With rev-vdW-DF2, we obtain for the (100) surface plane of MgTaRh2 intermetallic (space group I4/mmm) (slab thickness = 6.3 Å) (remark: doubtful: it includes the strain energy of another functional's geometry) a surface energy σ of 2.13 J/m². Calculations on Al3Sb2As (space group Cmcm) (-2.4% uniaxial strain along [001]) with hybrid DFT (HSE06) yield a N(E) within ~0.4 eV of E_F of 0.211 states/eV per atom.